Simulation summary

Pd$_6$PtCu (space group P4/mmm) by r2SCAN meta-GGA -> total magnetic moment per formula unit 2.22 μB
Pb$_2$CdF$_6$ (space group P-62m) by HSE06 hybrid DFT -> total magnetic moment per formula unit 0.00 μB
Li$_2$MnF$_4$ (space group Fd-3m) by DFT (PBE) -> total magnetic moment per formula unit 0.00 μB
Pt2CoNi2Al3 (space group R3m) by r2SCAN meta-GGA (remark: another spin order may be lower) -> total magnetic moment per formula unit 1.82 μB
NaHF(BF$_4$) (space group Cc) by r2SCAN meta-GGA -> total magnetic moment per formula unit 0.00 μB
Fe$_6$MnCo$_2$ (space group R-3) by vdW-DF2 (remark: another spin order may be lower) -> total magnetic moment per formula unit 19.42 μB
VSnPt$_2$S$_8$ (space group P3m1) by DFT-LDA (remark: another spin order may be lower) -> total magnetic moment per formula unit 1.06 μB
Mn$_6$Si$_2$B (space group P-62m) by r2SCAN meta-GGA -> total magnetic moment per formula unit 13.00 μB
Zr$_4$FeZn (space group P4/mcc) by r2SCAN meta-GGA -> total magnetic moment per formula unit 0.00 μB
Li$_3$AuSe$_2$ (space group P4$_2$/mcm) by r2SCAN meta-GGA -> total magnetic moment per formula unit 0.00 μB
WSn (space group P2$_1$3) by r2SCAN meta-GGA -> total magnetic moment per formula unit 0.00 μB
Sc$_7$Mg (space group I4mm) by r2SCAN meta-GGA -> total magnetic moment per formula unit 0.00 μB
Li$_2$BiSbO$_6$ (space group C2) by HSE06 hybrid DFT -> total magnetic moment per formula unit 0.00 μB
Fe$_3$Co$_3$Ni$_2$ (space group Immm) by HSE06 hybrid DFT -> total magnetic moment per formula unit 16.36 μB
CoNi$_2$Zn (space group I4/mmm) by r2SCAN meta-GGA -> total magnetic moment per formula unit 2.81 μB
Mg$_3$Te$_2$S (space group P4$_2$/mmc) by r2SCAN+rVV10 -> total magnetic moment per formula unit 0.00 μB